When tetragonal YNi9Si4 [I4/mcm, tetragonal] is calculated with r2SCAN meta-GGA, the density is 7.21 g/cm³, the energy above competing phases is 9 meV/atom, the cohesive energy is 5.20 eV/atom and the states at Fermi level is 0.69 per eV per atom. When triclinic ScV3O6 [P1, triclinic] is calculated with r2SCAN+U, the volume is 10.5 Å³/atom.